First-principles data

Within r2SCAN, quasi-harmonic to first order, at constant pressure, with the electrons' part, if any, ordered Cr2Ga0.5Al0.5C (P-6m2) is found to have a CP (r²SCAN, T = 300 K) of 82.0 J/(mol K). Ni2BiBP2O10 (P21/m) was studied in r2SCAN+U, where its molar heat capacity at constant volume at 50 K equals 37 J/(mol K), its molar heat capacity at constant volume at 100 K equals 101 J/(mol K), its molar heat capacity at constant volume at 200 K equals 197 J/(mol K), its molar heat capacity at constant volume at 298 K equals 258 J/(mol K), its molar heat capacity at constant volume at 600 K equals 344 J/(mol K) and its molar heat capacity at constant volume at 1000 K equals 376 J/(mol K). Within r2SCAN meta-GGA, Ca2MoN3 (P-1) is found to have an entropy of lattice vibrations at 50 K of 7.2 J/(mol K), an entropy of lattice vibrations at 100 K of 31.8 J/(mol K), an entropy of lattice vibrations at 200 K of 85.2 J/(mol K), an entropy of lattice vibrations at 298 K of 127.8 J/(mol K), an entropy of lattice vibrations at 600 K of 219.0 J/(mol K) and an entropy of lattice vibrations at 1000 K of 291.6 J/(mol K). Within r2SCAN+rVV10, Sr3YS4 (Cmmm) is found to have an energy above the hull (EAH) of 36 meV atom⁻¹, a cohesive energy of 5.22 eV/atom, a N(EF) of 0.23 per eV per atom, a band-structure Sommerfeld coefficient γ_band of 4.40 mJ/(mol K²) and a density of 3.96 g cm⁻³. Within PET-MAD, harmonic, at constant volume, on a structure that the potential relaxed and DFT didn't, VIr2O7 (P21/c) is found to have a MLIP harmonic CV(298 K) of 179 J/(mol K). Within r2SCAN meta-GGA, Co3Ho2Si5 (C2/c) is found to have an energy above the hull (EAH) of 0.0 meV atom⁻¹, a N(EF) of 0.38 per eV per atom, a band-structure Sommerfeld coefficient γ_band of 8.9 mJ/(mol K²), a density of 7.44 g cm⁻³ and a total moment (4f moments not included) of 0.69 μB per formula unit. Within r2SCAN meta-GGA, Ni15Fe4Mn (P4/mmm) is found to have an energy above the hull (EAH) of 0.0 meV atom⁻¹, a cohesive energy of 4.73 eV/atom, a N(EF) of 0.52 per eV per atom, a band-structure Sommerfeld coefficient γ_band of 24.6 mJ/(mol K²) and a density of 8.82 g cm⁻³. AgRuO4 (P-1) was studied in PBEsol+DMFT, where its electronic specific heat coefficient equals 10.248 mJ/(mol K²). Zr4VS6Se4 (P3m1) was studied in PBEsol+DMFT, where its electronic specific heat coefficient equals 79.20 mJ/(mol K²). HfTe4 (P4/mcc) was studied in r2SCAN, harmonic, at constant volume, where its r2SCAN harmonic phonon heat capacity at 298 K equals 122.0 J/(mol K). Measurements on BeO (bromellite, P63mc) find a standard entropy of 13.77 J/(mol K) (298 K). BeO (P42/mnm) was studied in r2SCAN meta-GGA, where its S(298.15 K) equals 14.470 J/(mol K). PtCuAu2 (P4/mmm) was studied in r2SCAN meta-GGA, where its energy above the hull (EAH) equals 56 meV atom⁻¹, its cohesive energy equals 4.14 eV/atom, its N(EF) equals 0.48 per eV per atom, its band-structure Sommerfeld coefficient γ_band equals 4.52 mJ/(mol K²), its density equals 17.44 g cm⁻³ and its E_form (SOC) equals -0.040 eV/atom. R-phase Al30Mg23 was studied in r2SCAN meta-GGA, where its energy above the hull (EAH) equals 1 meV atom⁻¹, its cohesive energy equals 2.79 eV/atom, its N(EF) equals 0.39 per eV per atom, its band-structure Sommerfeld coefficient γ_band equals 48.8 mJ/(mol K²) and its density equals 2.27 g cm⁻³. Al6RhSr (P4/mmm) was studied in r2SCAN meta-GGA, where its energy above the hull (EAH) equals 55 meV atom⁻¹, its cohesive energy equals 4.06 eV/atom, its N(EF) equals 0.32 per eV per atom, its band-structure Sommerfeld coefficient γ_band equals 6.08 mJ/(mol K²) and its density equals 3.71 g cm⁻³. Within r2SCAN meta-GGA, Zr3SnN2 (P63/mmc) is found to have an energy above the hull (EAH) of 42 meV atom⁻¹, a cohesive energy of 6.44 eV/atom, a N(EF) of 0.29 per eV per atom, a band-structure Sommerfeld coefficient γ_band of 4.08 mJ/(mol K²), a density of 7.54 g cm⁻³ and an E_form (SOC) of -1.458 eV/atom. PtRh2Hf (P4/mmm) was studied in PBEsol+DMFT, where its electronic specific heat coefficient equals 6.280 mJ/(mol K²).